According to DFT (LDA), MgCd2Hg2S5 (Imm2) has a cell volume V of 482.7 Å³, a number of formula units Z of 2 and a volume per atom of 24.14 Å³.
At the rVV10 level, C7H6N4S (P-1) shows a cell volume V (Z = 2) of 380.7 Å³.
At the DFT-r2SCAN level, Mn2Ni3Ga (P63/mmc) shows a conventional cell volume of 150.0 Å³ and a number of formula units Z of 2.
At the DFT-r2SCAN level, Ca₅CuV₃O₁₃ (calcium copper vanadium oxide) (#176) shows a cell volume V of 590.9 Å³ and a number of formula units Z of 2.
According to DFT-r2SCAN, Zr15IrO32 (P1) has a cell volume V of 565.4 Å³ and a number of formula units Z of 1.
At the DFT-r2SCAN level, the Ac-Pd-Pt-Sn compound Ac₃PdPt₂Sn₃ (#189) shows a volume of the conventional unit cell (9 atoms) of 232.7 Å³.
According to DFT-PBEsol, Al₃P₂As (#156) has a unit cell volume (6 atoms) of 127.3 Å³ and a volume per atom of 21.22 Å³.
At the WC level, Cd2HgZnS4 (Cm) shows a conventional cell volume of 742.7 Å³ and a number of formula units Z of 4.
At the DFT-PBEsol level, the La-Co compound La₂Co (#166) shows a unit cell volume (hexagonal axes, Z = 3) of 248.0 Å³ and a volume per atom of 27.55 Å³.
According to AM05, HgZnS2 (R3m) has a cell volume (hexagonal axes, 12 atoms) of 265.8 Å³ and a volume per atom of 22.15 Å³.
According to DFT-r2SCAN, Co2Au4Al2Si (I4/mmm) has a unit-cell volume (18 atoms) of 256.0 Å³.
At the r²SCAN+D4 level, garnet-type Co₃Al₂Si₃O₁₂ shows a cell volume V (160 atoms) of 1486 Å³ and a volume per atom of 9.290 Å³.
According to PBEsol+D3(BJ), CaAlSnH (calcium aluminum tin hydride) (#156) has a unit cell volume (Z = 1) of 75.59 Å³ and a volume per atom of 18.90 Å³.
At the HSE12 level, the Y-Er-Au-Zn compound Y₂ErAuZn₂ (#164) (remark: doubtful) shows a cell volume of 137.6 Å³ and a number of atoms in the cell of 6.
According to DFT-r2SCAN, AlGeP (P3m1) has a unit cell volume (6 atoms) of 128.3 Å³.
According to DFT-r2SCAN, AgCdF₃ (silver cadmium fluoride) (#221) has a unit cell volume of 81.72 Å³, a number of atoms in the cell of 5 and a volume per atom of 16.34 Å³.